Computed values

formula	symmetry	method	remark	result
GaVO4	Pnc2	hybrid DFT (HSE06)	-	clamped-ion dielectric permittivity ε(∞) 5.59; refraction index 2.36; birefringence δ 0.243; sub-bandgap reflectance 0.164; electronic polarizability αe 8.45 Å³ per formula unit
Na2Te4O9	No. 2	hybrid DFT (HSE06)	-	clamped-ion dielectric permittivity ε(∞) 3.69; refraction index 1.92; birefringence δ 0.286; sub-bandgap reflectance 0.100; electronic polarizability αe 26.5 Å³ per formula unit
Mg3HgS4	No. 215	DFT (r2SCAN)	-	clamped-ion dielectric permittivity ε(∞) 4.62; ionic dielectric constant 3.87; refraction index 2.15; birefringence δ 0.000; sub-bandgap reflectance 0.133; electronic polarizability αe 24.5 Å³ per formula unit
Rb2KCrF6	Fm-3m	r²SCAN+U and HSE06	has imaginary modes	clamped-ion dielectric permittivity ε(∞) 2.08; refraction index 1.44; birefringence δ 0.000; sub-bandgap reflectance 0.033; electronic polarizability αe 10.8 Å³ per formula unit; maximum polar LO phonon wavenumber 596 1/cm
NaCeP2O7	No. 62	r²SCAN+U and HSE06	has imaginary modes	clamped-ion dielectric permittivity ε(∞) 2.72; refraction index 1.65; birefringence δ 0.035; sub-bandgap reflectance 0.060; electronic polarizability αe 12.6 Å³ per formula unit; maximum polar LO phonon wavenumber 1231 1/cm
NaNpO2(CO3)	No. 31	hybrid DFT (HSE06)	-	clamped-ion dielectric permittivity ε(∞) 2.66; refraction index 1.63; birefringence δ 0.066; sub-bandgap reflectance 0.058; electronic polarizability αe 9.68 Å³ per formula unit
Sr3AlP3	No. 64	r²SCAN and r²SCAN+rVV10	-	clamped-ion dielectric permittivity ε(∞) 7.11; ionic dielectric constant 8.32; refraction index 2.67; birefringence δ 0.103; sub-bandgap reflectance 0.207; electronic polarizability αe 29.7 Å³ per formula unit
Rb2Pd3Se4	Fddd	r²SCAN and r²SCAN+rVV10	-	clamped-ion dielectric permittivity ε(∞) 7.19; ionic dielectric constant 2.74; refraction index 2.68; birefringence δ 0.378; sub-bandgap reflectance 0.209; electronic polarizability αe 38.0 Å³ per formula unit